Simulation summary

[r2SCAN+rVV10] Sn₁₂FePb₃Te₁₆ in R3m: theoretical band gap = 0.1 eV